Formula, Symmetry, Functional, Result
NbRu5Si4, "P4/mmm, tetragonal", PBEsol, unit cell volume (Z = 1) 129.2 Å³
Mg2ZrIn3, Cmmm, r²SCAN, cell volume (Z = 2) 260.5 Å³
Ge2MoSi2W, "C2/m, monoclinic", r²SCAN+D3(BJ)+SOC, unit-cell volume (12 atoms) 168.0 Å³; volume per atom 14.00 Å³
Ga4Se3Te3, Cm, PBE+D3(BJ), cell volume V 488.3 Å³; number of atoms in the cell 20; volume per atom 24.41 Å³
Li3Au2Ge2, R-3m, r²SCAN, "cell volume V (hexagonal axes, Z = 3) 340.8 Å³"
Mn4NPt4, "P4/mmm, tetragonal", PBE, unit cell volume (Z = 1) 122.3 Å³
Sr2BeSi2O7, P-421m, r²SCAN, unit cell volume (Z = 2) 300.2 Å³
andradite (Ca3Fe2O12Si3), -, HSEsol, cell volume V (Z = 8) 1715 Å³